First-principles data

| compound | space group | system | functional | remark | highest Γ-point phonon frequency [cm⁻¹] | experimental value |
|---|---|---|---|---|---|---|
| trigonal SrMg₂S₃ | P3̄m1 | - | r2SCAN | without LO-TO splitting | 360 | - |
| MnZn12 | Im-3 | - | r2SCAN | doubtful; without LO-TO splitting | 235 | - |
| monoclinic Sr₂BiSbO₆ | C2/m | - | r2SCAN | without LO-TO splitting | 683 | - |
| rock-salt PbSe | Fm-3m | +1.2% biaxial strain in the (110) plane | PET-OMAD-S (machine-learned potential) | without LO-TO splitting | 52 | unstrained PbSe (Fm-3m): zone-centre TO phonon 44 cm⁻¹ (300 K) |
| monoclinic Rb₄HClBr₂ | P2/m | -3% strain along the [001] axis, no transverse cell relaxation | r2SCAN | without LO-TO splitting | 498 | - |
| hexagonal AgCu₆In | P6̄m2 | - | HSE06 | without LO-TO splitting | 211 | - |
| AgTeO4 | P21/c | - | r2SCAN | without LO-TO splitting | 746 | - |
| Ca2GeTe4 | P21/m | - | PBEsol | without LO-TO splitting | 234 | - |
| orthorhombic Tl₂Ni₃Se₄ | Fmmm | - | r2SCAN | without LO-TO splitting | 298 | - |
| HgZn3Se2Te2 | R3m | - | Stillinger-Weber (force field) | without LO-TO splitting | 311 | - |
| Ca3SnSe4 | Cmmm | - | PBEsol | without LO-TO splitting | 233 | - |
| monoclinic Pb₃Sn₂HgTe₆ | C2/m | - | PBEsol | without LO-TO splitting | 112 | - |